| Compound | Symmetry | Theory | Remark | Result |
|---|---|---|---|---|
| TiCuAl2 | Imm2, orthorhombic | EAM (force field) | doubtful: it relaxed to a cell whose proportions differ from the given one's by over 8% | unit-cell volume (8 atoms) 127.8 Å³; volume per atom 15.98 Å³ |
| HfZrO2S2 | P4mm, tetragonal | HSE06 hybrid DFT | - | unit-cell volume 80.94 Å³; number of formula units Z 1 |
| CsCl-type iron monoaluminide | - | r2SCAN meta-GGA | - | unit-cell volume 23.16 Å³; number of formula units Z 1; volume per atom 11.58 Å³ |
| orthorhombic LaInO3 | Pnma | DFT (PBEsol) | - | unit-cell volume (20 atoms) 278.3 Å³ |